crystal  functional  result
P63/mcm Hf5Si3(10-10) on Ia-3 Y2O3(110)  r²SCAN+rVV10  shortest distance across 2.07 Å; interface dipole 3.02 eV
FeAl6(001) (Cmcm)/BaSnO3(110) (Pm-3m) junction  r²SCAN+rVV10  shortest distance across 1.73 Å; interface dipole 0.43 eV
LaS(100) (Fm-3m)/CdSnP2(100) (I-42d) junction  r²SCAN+rVV10  shortest distance across 2.82 Å; interface dipole -3.03 eV
Nb2Se3(10-1) (P21/m)/TiNiSn(110) (F-43m) junction  r²SCAN+rVV10  shortest distance across 2.29 Å; interface dipole 0.60 eV
CuAl2(211) (I4/mcm)/KDyS2(10-14) (R-3m) junction  r²SCAN+rVV10  shortest distance across 2.34 Å; interface dipole 1.53 eV
Ag(111) (Fm-3m)/BaSiN2(010) (Cmce) junction  r²SCAN+rVV10  shortest distance across 3.33 Å; interface dipole 2.71 eV
Li3PO4(101) (Pnma)/AlInN2(010) (Pmc21) [wurtzite (10-10)] junction  r²SCAN+rVV10  shortest distance across 1.90 Å
SiO2(001) (P41212)/ZnS(100) (F-43m) junction  r²SCAN+rVV10  shortest distance across 1.85 Å